Calculated properties

Compound & Symmetry & Case & Method & Result \\
\hline
CuAgSbO$_{3}$ & Pc, #7 & P = 10 GPa & r2SCAN+D3(BJ) & electron effective mass 1.42 m_e \\
Cs$_{2}$K$_{2}$OAt$_{2}$ & I4/mmm, #139 & with the lattice vectors of Cs$_{2}$Rb$_{2}$OAt$_{2}$ & r2SCAN+D3(BJ) & lowest optical phonon at the zone centre (negative if imaginary) 26.98 cm⁻¹; mean electronic relative permittivity 3.026; long-wavelength refractive index (mean over directions) 1.740 \\